DFT results

According to HSE06, Ag₃Te₂ (P-42₁m, No. 113) has a V/N of 26.7 A^3/atom.